With r2SCAN meta-GGA, we obtain for Sc4PdPt3Zn2 (Cm, monoclinic) a unit cell volume of 359.9 Å³ and a number of atoms in the cell of 20.
Calculations on Sn3CuO4 (Amm2) with r2SCAN+rVV10 yield a unit-cell volume (Z = 2) of 270.5 Å³.
With MACE-MPA-0 (machine-learned potential), we obtain for La2ScTiO6 (P4/mmm, tetragonal) a unit cell volume (Z = 1) of 128.7 Å³ and a volume per atom of 12.87 Å³.
With r2SCAN meta-GGA, we obtain for AgAu14Al (P4/mmm) a unit-cell volume of 277.1 Å³ and a number of atoms in the cell of 16.
With r2SCAN+rVV10, we obtain for CsAsTe (I-4, tetragonal) a volume of the conventional unit cell (24 atoms) of 1121 Å³.
With GGA-PBE, we obtain for In2PAs (P-4m2) a unit cell volume of 112.0 Å³ and a number of atoms in the cell of 4.
With GGA-PBE, we obtain for AlB2-type TaB2 (P6/mmm) a unit-cell volume (3 atoms) of 27.66 Å³.
With r2SCAN+rVV10, we obtain for YCoCl6 (R3) a unit-cell volume (hexagonal axes) of 585.8 Å³, a number of formula units Z of 3 and a volume per atom of 24.41 Å³.
With r2SCAN-L, we obtain for PtNiCuAl3 (P4mm) a unit cell volume (Z = 1) of 78.75 Å³.
With r2SCAN+rVV10, we obtain for TiSnSSe3 (Cm, monoclinic) a conventional cell volume (Z = 2) of 285.3 Å³.
With r2SCAN meta-GGA, we obtain for Mn2Fe3Al4 (I4/mmm) a cell volume V (18 atoms) of 233.6 Å³.
With PET-OMat-S+D3(BJ) (machine-learned potential), we obtain for ZrTi2S3H3Br3 (Cm, monoclinic) a cell volume (Z = 2) of 381.0 Å³.